First-principles data

Calculations on Ca5YO6 (calcium yttrium oxide) [#12] with r2SCAN meta-GGA yield a unit cell volume (24 atoms) of 329.8 Å³.

Calculations on intermetallic PtAuPb2 [#166] with GGA-PBEsol yield a cell volume V (hexagonal axes) of 282.9 Å³ and a number of atoms in the cell of 12.

Calculations on Zn4TaNbO9 (zinc tantalum niobium oxide) [#158] with r2SCAN meta-GGA yield a cell volume V of 329.3 Å³ and a number of atoms in the cell of 30.

Calculations on Cd3Zn3Se5Te [P3m1] with GGA-PBEsol yield a conventional cell volume (Z = 1) of 312.5 Å³.

Calculations on ordered LiI0.25Cl0.75 [#221] with GGA-PBEsol yield a unit-cell volume of 152.3 Å³, a number of atoms in the cell of 8 and a volume per atom of 19.04 Å³.

Calculations on CaFeO2 (calcium iron oxide) [#123] with GGA-PBEsol yield a unit-cell volume (Z = 1) of 45.26 Å³.

Calculations on Cu2Ga2SSe3 [#5] with MS1 yield a volume of the unit cell of 337.7 Å³ and a number of formula units Z of 2.

With HISS, we obtain for GeLa2Ni8Si [#71] a unit cell volume of 340.7 Å³ and a number of formula units Z of 2.

With r2SCAN meta-GGA, we obtain for VFeCoGe (vanadium iron cobalt germanide) [#216] a volume of the conventional unit cell of 186.6 Å³ and a number of atoms in the cell of 16.

With GGA-PBEsol, we obtain for ordered Cd0.2Zn0.8Te [#82] a unit cell volume (20 atoms) of 580.8 Å³.

Calculations on Ba3Au2Al2 [Immm] with r2SCAN meta-GGA yield a unit cell volume of 454.9 Å³, a number of formula units Z of 2 and a volume per atom of 32.49 Å³.

Calculations on ordered SrZr0.5Ti0.5O3 [#87] with r2SCAN meta-GGA yield a volume of the unit cell (20 atoms) of 258.0 Å³.

With rev-vdW-DF2, we obtain for BaSe3 (barium triselenide) [#12] a cell volume (8 atoms) of 239.8 Å³ and a volume per atom of 29.98 Å³.

With r2SCAN meta-GGA, we obtain for intermetallic CaAu5Al [#119] a unit cell volume (14 atoms) of 264.5 Å³.

Calculations on Ca3AuAl3Ge2 [P-62m] with r2SCAN meta-GGA yield a volume of the unit cell of 185.8 Å³ and a number of formula units Z of 1.

With r2SCAN meta-GGA, we obtain for intermetallic BaPdNiAl [#160] a cell volume (hexagonal axes) of 272.0 Å³ and a number of formula units Z of 3.